Q: What does r²SCAN+rVV10 give for MgMnGa4Se8 (space group P-4)?
A: The ΔE to next VB (same spin) is 0.02 eV.

Task: estimate the r2SCAN result for Ta₃N(101̄4) surface (space group R3̄c, rhombohedral).
Answer: work function Φ 3.6 eV

Task: estimate the r²SCAN shifted to the HSE06 gap + spin-orbit coupling result for Rb₂CeTe₃ (space group C2/m, monoclinic).
Answer: computed absorption onset relative to the band gap 0.02 eV, threshold energy for direct absorption of 10 per micrometer 1.59 eV, 589 nm absorption coefficient due to k-conserving transitions 27 per μm and theoretical maximum power conversion efficiency of a 0.5 μm thick solar cell from direct absorption 32.5 %

Q: What does r²SCAN with HSE06 band edges give for a missing Cu atom (v_{Cu}) in AgCuS (space group Cmcm, orthorhombic) (growth conditions giving the lowest defect formation energy)?
A: The formation energy with the Fermi level at midgap is -0.05 eV.

Q: What does r²SCAN+U give for MgV₃O(PO₄)₃ (space group P2₁, monoclinic)?
A: The magnetization is 0.29 T.

Q: What does r2SCAN give for BaScPd (space group P4/nmm, tetragonal)?
A: The convex hull distance ΔE_hull is 107 meV atom⁻¹, the cohesion energy is 3.89 eV per atom and the theoretical density is 4.84 g/cc.

Q: What does r2SCAN give for LaB6 (space group Pm-3m)?
A: The mean La Bader volume is 19.7 Å^3 and the mean B Bader volume is 8.7 Å^3.

Task: estimate the HSE06 result for SrCu₂Al₃ (space group P6/mmm, hexagonal) (remark: without LO-TO splitting).
Answer: maximum zone-center phonon frequency (no LO-TO splitting) 366 cm-1

Task: estimate the r²SCAN with HSE06 band edges result for Sm on the Hg site (Sm_{Hg}) in Cu₂HgGeSeS₃ (space group Cm, monoclinic) (remark: 4f levels left out).
Answer: (+/0) CTL above the VBM 0.94 eV and (+/0) CTL below the CBM 0.01 eV

Q: What does r2SCAN give for Ti₂PtB₃ (space group P3̄m1, trigonal)?
A: The volume per atom is 10 A^3/atom.

Task: estimate the r2SCAN result for TiGe (space group Cmmm).
Answer: density of electronic states g(E) within roughly 0.2 eV on either side of the Fermi level 0.459 states/eV per atom and average Fermi velocity 4.101 10⁵ m/s

Q: What does r2SCAN give for chalcopyrite CdSiSb₂(110) surface (film 4.5 angstroms in thickness)?
A: The γ_surf is 0.4 J/m².